Calculated properties

| Crystal | Space group | Theory | Result |
|---|---|---|---|
| tetragonal PdRh3Ti8 | #123 | r2SCAN | unit cell volume 184.6 Å³; number of atoms in the cell 12; volume per atom 15.38 Å³ |
| tetragonal La2Mg2Sb2O | #139 | LDA | unit cell volume 312.1 Å³; number of formula units Z 2; volume per atom 22.29 Å³ |
| trigonal PdCu2K3Br9 | #164 | r2SCAN+rVV10 | unit cell volume (Z = 1) 398.1 Å³ |
| monoclinic AgTmKO2 | #11 | r2SCAN | unit cell volume 1274 Å³; number of formula units Z 16 |
| monoclinic CrLi2OF5 | #8 | r2SCAN | unit cell volume (18 atoms) 199.9 Å³; volume per atom 11.10 Å³ |
| hexagonal AlSc3C | #194 | r2SCAN+rVV10 | unit cell volume 184.8 Å³; number of formula units Z 2 |
| monoclinic ZrCs4Te3Se | #11 | r2SCAN+rVV10 | unit cell volume (18 atoms) 804.2 Å³ |
| orthorhombic SrTeF6 | #33 | r2SCAN | unit cell volume (Z = 4) 502.1 Å³ |
| Ba2Sr2BeO5 | P-1 | r2SCAN+rVV10 | unit cell volume 323.2 Å³; number of formula units Z 2 |
| cubic TlLiK2Cl6 | #225 | r2SCAN | unit cell volume 1065 Å³; number of formula units Z 4 |
| tetragonal Au2AsPO8 | #81 | r2SCAN | unit cell volume 156.8 Å³; number of formula units Z 1 |
| Sc2PtAg | P4/mmm | HSE06 | unit cell volume (4 atoms) 76.08 Å³ |
| rhombohedral MoSc6O12 | #148 | r2SCAN | unit cell volume (hexagonal axes) 649.0 Å³; number of formula units Z 3 |
| hexagonal CdBa5Ge3 | #193 | r2SCAN | unit cell volume 650.3 Å³; number of formula units Z 2; volume per atom 36.13 Å³ |
| NbMo2Al9 | Fmmm | PBEsol | unit cell volume 725.5 Å³; number of atoms in the cell 48 |
| monoclinic C18H12F2O6 | #14 | r2SCAN+rVV10 | unit cell volume (76 atoms) 738.7 Å³; volume per atom 9.720 Å³ |